Calculated properties

| crystal | symmetry | system | functional | remark | result |
|---|---|---|---|---|---|
| Zr3GeO8 | I-42m | O_i center | r2SCAN with HSE06 band edges | - | (0/2-) defect level above the top of the valence band 2.31 eV; (0/2-) defect level below the bottom of the conduction band 3.41 eV |
| TaTiNb4Mo6 | Cmmm | 1/1 superlattice | DFT (PBEsol) | - | average DOS within approximately ±0.4 eV of the Fermi level 0.860 states/eV per atom |
| Te2As2S | - | ultrathin sheet, two monolayers in the same orientation, tellurium above sulfur | r2SCAN+D3(BJ) | - | interlayer binding energy of the bilayer 0.346 J m⁻² |
| WHfSe3Te | P3m1 | - | r2SCAN+rVV10 | - | calculated E_gap 0.00 eV |
| Nb2Cr4Si3C3 | C2/c | - | DFT (r2SCAN) | - | net magnetization 0.00 μ_B/atom |
| Fr4NaCl5 | R-3m | - | r2SCAN+rVV10 | - | enthalpy of formation -2.16 eV/atom |
| CoPd2Te2 | Ibam | Pd 3d XPS peak, reference: palladium, in space group 225 | DFT (r2SCAN) | - | core-level binding energy referenced to the Fermi level 336.15 eV; core-level shift 1.07 eV; initial-state core-level shift 0.53 eV; final-state contribution to the CLS 0.54 eV |
| Ti3CN2 | I4/mmm | - | LAK | doubtful: it includes the strain energy of another functional's geometry | enthalpy of formation -1.58 eV/atom |
| AlB2-type ZrB2 | - | - | DFT (r2SCAN) | - | net magnetization 0.00 μ_B/atom |
| Cs5IF4 | C2/m | - | r2SCAN+rVV10 | - | Bader partial charge averaged over Cs sites 0.87 e; Bader partial charge averaged over I sites -0.80 e; Bader partial charge averaged over F sites -0.89 e |
| NbRuCo2 | P4/mmm | - | DFT (PBEsol) | - | lowest optical-branch frequency at the BZ center (negative for an imaginary mode) 163.0 1/cm |
| CsNaTe | P4/nmm | Sr_Cs center | r2SCAN+rVV10 with HSE06 band edges | - | (+/0) defect level above the top of the valence band 2.84 eV; (+/0) defect level below the bottom of the conduction band 0.06 eV |
| Ti2ScN | R-3m | - | DFT (PBEsol) | - | average DOS within approximately ±0.2 eV of the Fermi level 1.133 states/eV per atom; average electron speed at the Fermi level 1.792 10⁵ m/s; shear modulus (VRH average) 58.98 GPa; Hill-averaged Young's modulus 152.5 GPa; c11 273.0 GPa; c12 60.80 GPa |
| C5H6N2O5 | P-1 | at a pressure of 2 GPa | rVV10 | doubtful | electron effective mass 3.61 mₑ |
| Sc2RuIr | Fm-3m | - | DFT (r2SCAN) | - | V/N 16.4 A^3/atom |
| olivine-type MgAl2S4 | - | S_Al center, 4c site (0.41, 0.25, 0.91) | r2SCAN with HSE06 band edges | - | number of unpaired electrons (q = +3) 0.00; number of unpaired electrons (q = +2) 1; number of unpaired electrons (q = +1) 0.00; number of unpaired electrons (q = 0) 1; number of unpaired electrons (q = -1) 0.00 |